Computed values

* MgBa₂B₂O₆ (R3̄m): SOGGA E_f -2.82 eV atom⁻¹
* Ga₃In₂TlI₆ (C2/m): r2SCAN+rVV10 E_f -0.40 eV atom⁻¹